With r2SCAN, we obtain for NpPN (space group Cmcm) a net spin moment of 0.00 Bohr magnetons per atom.

Calculations on TlSO2Br (space group Pmmn) with r2SCAN+rVV10 yield an electron occupation of the 4p subshell per bromine atom of 5.4, an occupied Br 4p band center relative to the valence band maximum of -1.56 eV, an electron occupation of the 2p subshell per oxygen atom of 4.7 and an occupied O 2p band center relative to the valence band maximum of -4.34 eV.

Calculations on CuIrNiBa (space group R3m, no. 160) with r2SCAN yield an unscreened Drude plasma energy of 3.04 eV, a lowest unscreened intraband plasma energy over electric-field directions of 1.56 eV, a lowest plasmon excitation energy of 9.22 eV, a solar absorptance αs (opaque) of 48 %, a T_lum (film thickness 10 nm) of 24 % and a width of the hyperbolic frequency range of 0.00 eV.

Calculations on the C_Al–Y_Al complex in sapphire (alumina) with HSE06 (remark: the host may rearrange around C_Al–Y_Al(+3)) yield a total spin moment for q = +3 of 2 μ_B.

Calculations on V3O5 (space group P-1) with r2SCAN+U yield a shear modulus of 92.1 GPa, an elastic modulus of 241 GPa, a Poisson coefficient of 0.31, a density of 4.69 g/cc, a bulk modulus −V(∂P/∂V) of 211 GPa and a universal elastic anisotropy (AU) of 0.24. Measurements on V3O5 (P2/c) find a density of 4.73 g/cm³ and a bulk modulus of 269 GPa (single crystal, isothermal, linear PV fit, diamond anvil cell XRD).

Calculations on Th6N5 (space group C2/m, no. 12) with r2SCAN, with independent particles yield a film extinction coefficient at 193 nm of 1.85, a real part of the film's complex refractive index at 193 nm of 1.90 and a film thickness required to reach an optical density of 3 at 193 nm of 57 nm.

Calculations on EuBrCl2 (space group Pm) with HSE06 yield a calculated energy band gap of 1.01 eV.

Calculations on ZnAgAsO4 (space group I-4, no. 82) with r2SCAN+SOC yield an energy separation of the spin-split valence bands of 38 meV and a spin splitting of the conduction band of 0.00 meV.

With r2SCAN, we obtain for a (201)-oriented GaNiTm surface (space group Pnma, no. 62) (without spin polarization) a work function of 3.64 eV.

Calculations on Cd6MgS7 (space group R3m) with PBEsol yield an average volume per atom of 24.4 Å^3/atom.

With optB86b-vdW, we obtain for In2Sb (space group C2/m, no. 12) a density of electronic states g(E) within roughly 0.2 eV on either side of the Fermi level of 0.497 states/eV per atom.

Calculations on SnTl2ZnAs4 (space group I-42m, no. 121) (keeping the ZnIn2SnAs4 lattice) with PBEsol yield a lowest Γ-point phonon frequency excluding acoustic modes (imaginary reported as negative) of 33.71 1/cm.

Calculations on IrFeMoGe (space group F-43m, no. 216) with r2SCAN (remark: not the ground state) yield a formation energy per atom of -0.07 eV atom⁻¹.

Calculations on IrP2 (iridium diphosphide) (space group P21/c, no. 14) with v2-sregTM yield a calculated energy band gap of 0.73 eV. When it is measured, the optical gap is 1.1 eV (298 K).

With r2SCAN+rVV10, we obtain for C7H13NO4 (space group Pc) an EFG Vzz (N) of -7.00 ×10²¹ V/m², a (Vxx − Vyy)/Vzz at the N site of 0.38, a N quadrupolar coupling magnitude of 3.46 MHz and a highest NQR transition frequency for N of 2.92 MHz.

Calculations on CrTa2F12 (space group P-1) with HSE06 yield a calculated min. direct gap of 3.56 eV and a calculated Eg (with SOC) of 3.51 eV.